First-principles data

r2SCAN+rVV10 predicts that P63/mmc LaSeF(0001) on I4/mmm Sr4P2O(101) has a work of separation of 1.12 J/m², a shortest distance across of 2.09 Å and an interface dipole of 0.24 eV. r2SCAN+rVV10 gives Re(0001) in contact with N-terminated tungsten carbide-type TaN(0001) a work of separation of 4.50 J/m², a work of adhesion (at most twice the metal's surface energy) of 4.50 J/m², a contact angle of 66.1 degrees and a spacing of 1.54 Å. r2SCAN+rVV10 predicts that a hexagonal Mg(10-10)/cubic MgO(100) stack (remark: this method failed a lab check: work of separation) has a work of separation of 0.459 J/m². r2SCAN+rVV10 gives a monoclinic HfS3(001)/hexagonal ZnO(11-20) stack a work of separation of 0.365 J/m², a shortest distance across of 2.80 Å and an interface dipole of -0.840 eV. r2SCAN+rVV10 predicts that R-3 ZnPdF6(01-12) on Fm-3m K2Se(111) has a work of separation of 2.83 J/m², a shortest distance across of 2.46 Å and an interface dipole of 6.13 eV. r2SCAN+rVV10 predicts that a hexagonal C(0001)/rhombohedral NiS(10-11) stack has a work of separation of 0.0886 J/m², a shortest distance across of 3.12 Å and a contact potential of -1.11 eV. r2SCAN+rVV10 predicts that a rhombohedral Fe2O3(0001)/tetragonal TeO2(101) stack has a work of separation of 1.32 J/m², a shortest distance across of 1.91 Å and an interface dipole of -0.0710 eV. r2SCAN+rVV10 gives a rhombohedral ZnSnO3(11-20)/monoclinic Zn2V2O7(111) stack a work of separation of 1.78 J/m², a shortest distance across of 1.80 Å and an interface dipole of 0.04 eV. r2SCAN+rVV10 predicts that R-3m PtCoO2(0001) on P63/mmc CuAlO2(11-20) (remark: this method failed a lab check: work of separation) has a work of separation of 2.68 J/m². r2SCAN+rVV10 gives a cubic NiAl(110)/tetragonal SrS2(100) stack (remark: this method failed a lab check: work of separation) a work of separation of 1.54 J/m². r2SCAN+rVV10 predicts that a cubic Na(110)/orthorhombic Ba3GeO(010) stack (remark: this method failed a lab check: work of separation) has a work of separation of 0.567 J/m². r2SCAN+rVV10 gives F-43m AlSb(110) on Pnma GdGaO3(001), fit 2 a work of separation of 1.42 J/m², a shortest distance across of 1.74 Å and an interface dipole of 0.699 eV. r2SCAN+rVV10 gives a trigonal PtSe2(0001)/tetragonal Fe2B(101) stack a work of separation of 1.37 J/m², a shortest distance across of 2.36 Å and a contact potential of 0.718 eV. r2SCAN+rVV10 predicts that Fm-3m YP(100) on R-3m Bi(0001) has a work of separation of 0.53 J/m², a shortest distance across of 3.29 Å and a contact potential of -0.12 eV. r2SCAN+rVV10 gives a tetragonal MgSb2O6(101)/monoclinic Te2O5(001) stack a work of separation of 1.57 J/m², a shortest distance across of 1.94 Å and an interface dipole of 0.496 eV. r2SCAN+rVV10 predicts that an orthorhombic Sb2Se3(100)/TiO2(112) (I41/amd) stack has a work of separation of 0.25 J/m², a shortest distance across of 2.78 Å and an interface dipole of -0.60 eV. r2SCAN+rVV10 predicts that In(101) in contact with Mo2N(101) has a work of separation of 2.03 J/m², a work of adhesion (at most twice the metal's surface energy) of 1.03 J/m², a contact angle of 0 degrees and a spacing of 1.86 Å. r2SCAN+rVV10 predicts that a rhombohedral RbLuO2(10-14)/rhombohedral RbDyO2(10-14) stack has a work of separation of 1.57 J/m², a shortest distance across of 2.24 Å and an interface dipole of 0.198 eV. r2SCAN+rVV10 gives a trigonal MgCl2(0001)/tetragonal AgAlSe2(103) stack a work of separation of 0.149 J/m², a shortest distance across of 3.39 Å and an interface dipole of -0.0912 eV. r2SCAN+rVV10 gives a rhombohedral PtCoO2(0001)/hexagonal AlN(11-20) stack (remark: this method failed a lab check: work of separation) a work of separation of 4.34 J/m². r2SCAN+rVV10 predicts that a cubic Ta(110)/orthorhombic Bi2Al4O9(100) stack (remark: this method failed a lab check: work of separation) has a work of separation of 3.17 J/m². r2SCAN+rVV10 gives Ag(001) on GeO2(101) (rutile structure) (remark: this method failed a lab check: a work of adhesion's change between two substrates) a work of separation of 1.19 J/m², a work of adhesion (at most twice the metal's surface energy) of 1.19 J/m² and a contact angle of 95 degrees. r2SCAN+rVV10 predicts that a cubic LaB6(111)/tetragonal Sn(101) stack has a work of separation of 1.03 J/m², a shortest distance across of 2.46 Å and a contact potential of -0.20 eV. r2SCAN+rVV10 predicts that BL FeO(OH) has a work of separation of 0.934 J/m², a shear stiffness of 87.3 GPa/nm and a gap between the layers' outermost nuclei of 0.437 Å. r2SCAN+rVV10 predicts that a cubic Ar(111)/hexagonal BN(0001) stack has a work of separation of 0.158 J/m², a shortest distance across of 3.44 Å and an interface dipole of -0.0122 eV. r2SCAN+rVV10 gives R-3 Pd20Te7(10-11) on Pmn21 Cu2ZnSiS4(110) (remark: this method failed a lab check: work of separation) a work of separation of 0.870 J/m². r2SCAN+rVV10 gives a rhombohedral Ni3C(01-12)/tetragonal TeO2(101) stack (remark: this method failed a lab check: work of separation) a work of separation of 1.70 J/m². r2SCAN+rVV10 predicts that a cubic Pt(111)/tetragonal NbIr(101) stack has a work of separation of 5.44 J/m², a shortest distance across of 2.71 Å and a contact potential of 1.43 eV. r2SCAN+rVV10 gives P42/mnm RuO2(110) on Cmcm CaTi2O4(001), fit 2 a work of separation of 2.61 J/m², a shortest distance across of 1.76 Å and a contact potential of 2.61 eV. r2SCAN+rVV10 predicts that a cubic BaZrO3(100)/hexagonal LaSeF(10-10) stack has a work of separation of 0.94 J/m², a shortest distance across of 2.39 Å and an interface dipole of -1.43 eV. r2SCAN+rVV10 predicts that Al3Sc(111) in contact with TiC(001) has a work of separation of 2.32 J/m², a work of adhesion (at most twice the metal's surface energy) of 2.32 J/m², a contact angle of 57 degrees and a spacing of 1.82 Å. r2SCAN+rVV10 gives P-6m2 MoP(10-10) on P-421c Pd4Se(001) a work of separation of 3.78 J/m², a shortest distance across of 2.26 Å and a contact potential of 0.66 eV.